Computed values

Formula, Theory, Remark, Effective work function [eV]
"largely disordered LaTa on top of amorphous Al2O3, with 2 interfacial O atoms per nm²", r²SCAN, a learned potential made the glass; this method failed its lab check, 3.405
Ir3Al on top of amorphous Al2O3, r²SCAN, a learned potential made the glass; this method failed a lab check: effective work function on HfO₂, 4.51